First-principles data

Task: estimate the DFT (r2SCAN) result for Ca6Mg2N (space group Fm-3m).
Answer: bare Drude plasma energy 3.52 eV, energy of the lowest plasmon mode 9.70 eV, localised surface plasmon Q factor (−ε1/ε2) for 633 nm light 0.79, fraction of incident sunlight absorbed by an opaque specimen 43 %, luminous transmittance T_lum for a 10 nm thin film 49 % and interband ε2 averaged over 800–2500 nm 15

Q: What does DFT (r2SCAN) give for Ge₂MnZr (space group Pbam)?
A: The calculated bandgap energy is 0.0 eV.

Q: What does DFT (r2SCAN) give for B₆Ba₇HfO₁₈ (space group R3̄)?
A: The modulus of elasticity in shear is 30.6 GPa, the modulus of elasticity is 78.4 GPa, the transverse contraction ratio is 0.28, the crystal density is 5.14 g/cm3, the incompressibility K is 58.0 GPa and the universal anisotropy index A^U is 0.17.

Task: estimate the DFT (PBEsol) result for CGe₃ (space group P4̄m2).
Answer: ΔHf 0.5 eV per atom

Task: estimate the HSE06+SOC result for an Al₀.₇₅Ga₀.₂₅P₀.₆₈₇₅Sb₀.₃₁₂₅/AlP₀.₈₁₂₅Sb₀.₁₈₇₅ heterostructure on a (001) GaAs substrate.
Answer: valence band offset of Al₀.₇₅Ga₀.₂₅P₀.₆₈₇₅Sb₀.₃₁₂₅ with respect to AlP₀.₈₁₂₅Sb₀.₁₈₇₅ 0.349 eV, calculated bandgap of Al₀.₇₅Ga₀.₂₅P₀.₆₈₇₅Sb₀.₃₁₂₅ 1.488 eV and calculated bandgap of AlP₀.₈₁₂₅Sb₀.₁₈₇₅ 1.522 eV

Q: What does DFT (r2SCAN) give for SrYIO6 (space group P-31c)?
A: The electron eff. mass (ab plane) is 0.68 m₀ and the c-axis electron effective mass is 0.93 m₀.

Q: What does PBEsol+DMFT at 600 K with a fixed double counting give for Co₃Fe₅ (space group Im3̄m)?
A: The DMFT magnetic-ion character of the band-edge states (lesser of the two edge values, 0 if there is no gap or a broad band defines it) is 0.00 % and the mean persistent Fe moment (DMFT) is 2.17 Bohr magnetons.

Q: What does WC give for BiInMgSn (space group P4mm)?
A: The calculated bandgap energy is 0.0 eV.

Task: estimate the r²SCAN+U+rVV10 result for Br₈CeFe₂ (space group C2/m).
Answer: occupied Br 4p band center relative to the valence band maximum -1.90 eV

Task: estimate the r²SCAN+U+rVV10 shifted to the HSE06 gap result for Br₈Ga₂Mn₃ (space group C2/m).
Answer: index of refraction along b at a wavelength of 589 nm 2.08, refractive index at 589 nm at 6° to the c axis 2.10 and refractive index at 589 nm for light polarized almost perpendicular to the bc plane 2.16

Q: What does dielectric-dependent PBE0 give for amorphous Ga0.7In0.3O1.09N0.27 on GaN (remark: a learned potential made the glass)?
A: The calculated insulator band gap is 2.667 eV.

Task: estimate the r²SCAN+rVV10 result for RbMg2PuCl8 (space group P-1).
Answer: magnetic moment on the plutonium atom 4.70 Bohr magnetons

Q: What does DFT (r2SCAN) give for Ni6PdCo (space group P4/mmm)?
A: The electronic DOS in a window of about ±0.2 eV centered on the Fermi energy is 1.047 states/eV per atom, the spin polarization P close to the Fermi level is -74.43 % and the largest local magnetic moment (spin contribution) is 1.999 Bohr magnetons.

Q: What does DFT (r2SCAN) give for BiMgSc₂ (space group P4/mmm)?
A: The average net Bader charge per Sc atom is 1.04 e, the average net Bader charge per Mg atom is -0.14 e and the average net Bader charge per Bi atom is -1.94 e.

Task: estimate the DFT (r2SCAN) result for Cu₃Ga₂Ni₃ (space group Pmmm).
Answer: modulus of elasticity in shear 74.9 GPa, modulus of elasticity 197 GPa, transverse contraction ratio 0.32, crystal density 9.13 g/cm3, incompressibility K 179 GPa and universal anisotropy index A^U 0.90

Task: estimate the DFT (r2SCAN) result for GaO₈V₃ (space group Cm) (-1.2% uniaxial deformation along [010]).
Answer: net magnetic moment μ 0.2 μ_B/atom

Task: estimate the r²SCAN+D3(BJ) result for the (11-20) surface of Mg2Cd2S3Te (space group P3m1) (6.3 Å film).
Answer: calculated minimum direct energy gap 2.475 eV

Q: What does DFT (r2SCAN) give for V8Co (space group I4/mmm)?
A: The crystal density is 6.70 g/cm3, the E_compound − E_competing phases is 4 meV per atom, the atomization energy per atom is 4.74 eV per atom and the density of states at the Fermi level is 1.11 per eV per atom.

Task: estimate the DFT (r2SCAN) result for InN₇P₄ (space group Pmn2₁) (remark: signs depend on the cell's orientation).
Answer: piezo constant e15 -0.11 C/m2, piezo constant e24 -0.05 C/m2, piezo constant e31 -0.66 C/m2, piezo constant e32 -0.53 C/m2 and piezo constant e33 -0.08 C/m2

Q: What does DFT (r2SCAN) give for As₂Pd₂Pr (space group I4/mmm)?
A: The ħω_ph at 50% of cumulative ρ(77 K) is 6.7 meV.

Task: estimate the DFT (r2SCAN) result for Mo₄NiV₅ (space group P4/mmm).
Answer: magnetic moment on the nickel atom 0.39 Bohr magnetons

Task: estimate the PET-OMat-S (machine-learned potential) result for Pd₃W (space group Pm3̄n) (fixed WNi₃ cell).
Answer: bulk modulus B0 672 GPa

Q: What does HISS give for a (112̄0)-oriented LaO₆PbSb surface (space group P312) (film 5.5 angstroms in thickness)?
A: The calculated minimum direct energy gap is 3.872 eV.

Task: estimate the DFT (r2SCAN) result for LaNNi₂P (space group Cmcm).
Answer: electric field gradient (EFG) Vzz at lanthanum nuclei 17.2 ×10²¹ V/m², asymmetry parameter of the electric field gradient at La 0.69, absolute value of eQV_zz/h at the lanthanum nucleus 85.7 MHz, La NQR frequency ν_NQR (highest line) 17.4 MHz, electric field gradient (EFG) Vzz at nickel nuclei -4.13 ×10²¹ V/m² and asymmetry parameter of the electric field gradient at Ni 0.66